First-principles data

[N12] trigonal VZr3Ti2N6 [P-3m1]: conventional cell volume = 123.8 Å³, number of atoms in the cell = 12, volume per atom = 10.31 Å³
[SevenNet-l3i5 (machine-learned potential)] monoclinic HfTiV2O8 [Pm]: conventional cell volume = 214.4 Å³, number of formula units Z = 1, volume per atom = 17.87 Å³
[WC] chalcopyrite AgGaSe2: conventional cell volume (16 atoms) = 392.0 Å³
[DFT (r2SCAN)] cubic Zr3TaN [Pm-3m]: conventional cell volume (Z = 1) = 90.70 Å³
[DFT (r2SCAN)] orthorhombic CaThGe3 [Cmcm]: conventional cell volume (Z = 4) = 468.4 Å³, volume per atom = 23.42 Å³
[PET-MAD-S 1.6 (machine-learned potential)] ScZnBi [I4/mmm]: conventional cell volume = 276.9 Å³, number of atoms in the cell = 12
[DFT (r2SCAN)] orthorhombic Ce2Ni7RhP [Amm2]: conventional cell volume = 311.7 Å³, number of atoms in the cell = 22, volume per atom = 14.17 Å³
[DFT (LDA)] tetragonal Ag4TeF2 [I4/mmm]: conventional cell volume = 305.2 Å³, number of formula units Z = 2
[PET-OMat-S (machine-learned potential)] tetragonal BaAuIn3 [I4mm]: conventional cell volume = 290.2 Å³, number of formula units Z = 2, volume per atom = 29.02 Å³
[DFT (PBE)] monoclinic Ti7NiSi8 [Cm]: conventional cell volume (Z = 2) = 471.5 Å³
[MACE-MPA-0 (machine-learned potential)] VNbO4 [Cmmm]: conventional cell volume = 139.7 Å³, number of formula units Z = 2, volume per atom = 11.64 Å³
[DFT (r2SCAN)] tetragonal K2TlW2Mo2O12 [P-4m2]: conventional cell volume (19 atoms) = 238.5 Å³
[PET-OMat-S (machine-learned potential)] rhombohedral ordered Mg0.2Cd0.2Zn0.6S [R3m]: conventional cell volume (hexagonal axes) = 657.4 Å³, number of atoms in the cell = 30
[r2SCANh] monoclinic Mn11AuSe12 [C2/m]: conventional cell volume = 969.6 Å³, number of formula units Z = 2
[DFT (r2SCAN)] orthorhombic ordered Sn0.5Ge0.2Si0.3 [Imm2]: conventional cell volume (20 atoms) = 554.1 Å³, volume per atom = 27.70 Å³
[DFT (PBE)] L12 CuAu3: conventional cell volume = 66.28 Å³, number of formula units Z = 1, volume per atom = 16.57 Å³
[hybrid DFT (HSE06)] Cd3Zn5S6Te2 [P3m1]: conventional cell volume (16 atoms) = 387.2 Å³
[r2SCAN+rVV10] Mo3Au [Pm-3n]: conventional cell volume = 125.9 Å³, number of formula units Z = 2
[DFT (r2SCAN)] trigonal GaTiN [P3m1]: conventional cell volume = 107.3 Å³, number of formula units Z = 3
[SOGGA] tetragonal SrRhCoAs2 [I-4m2]: conventional cell volume = 182.1 Å³, number of atoms in the cell = 10
[r2SCAN+rVV10] rhombohedral AgIrS2 [R-3m]: conventional cell volume (hexagonal axes) = 232.3 Å³, number of formula units Z = 3
[PET-OMat-S (machine-learned potential)] B3 BeTe: conventional cell volume (8 atoms) = 182.0 Å³
[DFT (PBEsol)] tetragonal Ga2BAsSb2 [I-4m2]: conventional cell volume = 226.7 Å³, number of atoms in the cell = 12
[DFT (PBEsol)] orthorhombic ordered Ba0.25Sr0.5Ca0.25Se [Cmmm]: conventional cell volume (16 atoms) = 478.2 Å³, volume per atom = 29.89 Å³
[DFT (PBEsol)] Cd2Hg2SSeTe2 [Cmm2]: conventional cell volume = 486.2 Å³, number of formula units Z = 2, volume per atom = 30.39 Å³
[SevenNet-l3i5 (machine-learned potential)] HfTiO4 [C2/m]: conventional cell volume (24 atoms) = 323.2 Å³
[PET-OMAD-S (machine-learned potential)] orthorhombic InCuOTe [Pmm2]: conventional cell volume = 81.22 Å³, number of atoms in the cell = 4, volume per atom = 20.30 Å³
[revPBE] orthorhombic KLaHf2O6 [Amm2]: conventional cell volume = 289.2 Å³, number of atoms in the cell = 20, volume per atom = 14.46 Å³
[DFT (r2SCAN)] TiSiO4 [Cc]: conventional cell volume = 492.5 Å³, number of atoms in the cell = 24, volume per atom = 20.52 Å³
[DFT (r2SCAN)] orthorhombic CeRu2B2 [Fddd]: conventional cell volume = 585.6 Å³, number of formula units Z = 8
[MACE-MPA-0 (machine-learned potential)] orthorhombic W2MoO9 [Cmmm]: conventional cell volume (24 atoms) = 375.3 Å³, volume per atom = 15.64 Å³
[hybrid DFT (HSE06)] Cs5AuO2Se [P4/mmm]: conventional cell volume = 341.0 Å³, number of formula units Z = 1, volume per atom = 37.89 Å³